Computed values

Compound; Space group; Functional; Reflectance (450 nm) [%]; Reflectance (550 nm) [%]; Reflectance (633 nm) [%]; Reflectance (650 nm) [%]
Ca₂ZnGe₂; No. 12; r²SCAN; 54; 50; 49; 48